r2SCAN+rVV10 run on PbO (space group P63mc) finished: average Bader charge of Pb = 1.23 e, average Bader charge of O = -1.23 e
r2SCAN+rVV10 run on Rb2Sn2(NH3) (space group P21/c) finished: average Bader charge of Rb = 0.76 e, average Bader charge of Sn = -0.69 e, average Bader charge of N = -1.23 e, average Bader charge of H = 0.36 e
r2SCAN+rVV10 run on C12H14Cl2N2Pd (space group P-1, #2) finished: average Bader charge of N = -1.28 e, average Bader charge of H = 0.07 e, average Bader charge of Pd = 0.74 e, average Bader charge of C = 0.16 e, average Bader charge of Cl = -0.57 e
r2SCAN meta-GGA run on Ti5Rh4In (space group P4/mmm, #123) finished: average Bader charge of Ti = 1.33 e, average Bader charge of Rh = -1.45 e, average Bader charge of In = -0.83 e
r2SCAN meta-GGA run on NiPdAuSn (space group F-43m, #216) finished: average Bader charge of Ni = 0.05 e, average Bader charge of Pd = -0.31 e, average Bader charge of Au = -0.43 e, average Bader charge of Sn = 0.69 e
r2SCAN meta-GGA run on ZrRhSi (space group Pnma, #62) finished: average Bader charge of Zr = 1.63 e, average Bader charge of Rh = -1.23 e, average Bader charge of Si = -0.40 e
r2SCAN meta-GGA run on Al16Si2B6O37 (space group C2/m) finished: average Bader charge of Al = 2.59 e, average Bader charge of Si = 3.35 e, average Bader charge of B = 2.44 e, average Bader charge of O = -1.70 e
r2SCAN meta-GGA run on LaY3 (space group R-3m) finished: average Bader charge of La = 0.01 e, average Bader charge of Y = 0.02 e
r2SCAN+rVV10 run on La3CuSnSe7 (space group P63, #173) finished: average Bader charge of La = 1.86 e, average Bader charge of Cu = 0.29 e, average Bader charge of Sn = 1.27 e, average Bader charge of Se = -1.02 e
r2SCAN meta-GGA run on CaInGaSn (space group Pmmm) finished: average Bader charge of Ca = 1.31 e, average Bader charge of In = -0.20 e, average Bader charge of Ga = -0.45 e, average Bader charge of Sn = -0.66 e
r2SCAN meta-GGA run on PrP3O9·3H2O (space group P-6) finished: average Bader charge of Pr = 2.46 e, average Bader charge of H = 0.62 e, average Bader charge of P = 3.88 e, average Bader charge of O = -1.49 e
r2SCAN meta-GGA run on HfZrAu2Ga2 (space group P-6m2) finished: average Bader charge of Hf = 1.81 e, average Bader charge of Zr = 1.56 e, average Bader charge of Au = -1.53 e, average Bader charge of Ga = -0.16 e
r2SCAN meta-GGA run on Sc5In2Si2 (space group Cmce, #64) finished: average Bader charge of Sc = 1.43 e, average Bader charge of In = -1.52 e, average Bader charge of Si = -2.05 e
r2SCAN meta-GGA run on MgZn (space group Pm-3m) finished: average Bader charge of Mg = 1.54 e, average Bader charge of Zn = -1.54 e
r2SCAN meta-GGA run on LiSr2TcO6 (space group P21/c, #14) finished: average Bader charge of Li = 0.91 e, average Bader charge of Sr = 1.65 e, average Bader charge of Tc = 2.71 e, average Bader charge of O = -1.15 e
r2SCAN meta-GGA run on skutterudite CaFe4P12 finished: average Bader charge of Ca = 1.42 e, average Bader charge of Fe = 0.32 e, average Bader charge of P = -0.22 e
r2SCAN meta-GGA run on Ca3Mg2Ag3 (space group P63/mcm, #193) finished: average Bader charge of Ca = 1.27 e, average Bader charge of Mg = 1.28 e, average Bader charge of Ag = -2.10 e
r2SCAN+rVV10 run on C16H28N2NiO8 (space group P-1) finished: average Bader charge of N = -1.07 e, average Bader charge of H = 0.05 e, average Bader charge of Ni = 1.25 e, average Bader charge of C = 0.56 e, average Bader charge of O = -1.20 e
r2SCAN+rVV10 run on CsBiCdTe3 (space group Cmcm, #63) finished: average Bader charge of Cs = 0.78 e, average Bader charge of Bi = 0.87 e, average Bader charge of Cd = 0.52 e, average Bader charge of Te = -0.72 e
r2SCAN+rVV10 run on La5AsS5 (space group C2/m) finished: average Bader charge of La = 1.74 e, average Bader charge of As = -1.77 e, average Bader charge of S = -1.39 e
r2SCAN meta-GGA run on Y3Au4Zn7 (space group C2/m) finished: average Bader charge of Y = 1.77 e, average Bader charge of Au = -1.37 e, average Bader charge of Zn = 0.02 e
r2SCAN meta-GGA run on Ta2NbO7F (space group Cmmm, #65) finished: average Bader charge of Ta = 3.10 e, average Bader charge of Nb = 2.97 e, average Bader charge of O = -1.20 e, average Bader charge of F = -0.76 e
r2SCAN+rVV10 run on SiBr2F10 (space group P21/c, #14) finished: average Bader charge of Si = 3.41 e, average Bader charge of Br = 1.64 e, average Bader charge of F = -0.67 e
r2SCAN meta-GGA run on ScZrTi2As2 (space group I4mm, #107) finished: average Bader charge of Sc = 1.47 e, average Bader charge of Zr = 1.19 e, average Bader charge of Ti = 0.68 e, average Bader charge of As = -2.01 e